crystal & space group & case & functional & result \\
\hline
AlGaN2 & R3m & -0.8% biaxial strain in the (0001) plane & PBE0@PBE & calculated minimum direct band gap 4.737 eV \\
Mg(SO3F)2·2H2O & P21/c & - & the Bethe-Salpeter equation (on r2SCAN's bands) & Bethe-Salpeter binding energy Eb of the first singlet exciton 2.330 eV; splitting between the lowest singlet and the lowest bright exciton 1142 meV; energy of the first non-dark singlet exciton relative to the lowest singlet 357 meV; first bright exciton's total oscillator strength 0.38 per nm³; polarization-maximized oscillator strength of the lowest bright excitonic transition 1.1 per nm³; exciton singlet–triplet splitting 225.7 meV \\
Mn2K2SbP & P4mm & - & DFT (r2SCAN) & energy separation between the highest and second-highest valence bands at the VBM k-point 0.00 eV; minimum energy separation to the next conduction band for states near the CBM 0.07 eV; minimum energy spacing between the highest and second-highest valence bands near the band edge 0.00 eV \\
HfTaVC2 & R3m & - & DFT (r2SCAN) & softest optical mode frequency at q = 0 (negative if unstable) 86.66 cm-1 \\
GaYN2 & P3m1 & - & MACE-MPA-0 (machine-learned potential) & ΔHf -0.89 eV atom⁻¹ \\
CuAgB2H8 & P3m1 & - & DFT (r2SCAN) & calculated bandgap 2.81 eV \\
K2P4O11 & Pba2 & - & DFT (r2SCAN) & density 2.40 g/cm^3; energy relative to competing phases 12 meV/atom \\
AlZr & P4/mmm & - & DFT (PBE) & magnetization M 0.00 μB/atom \\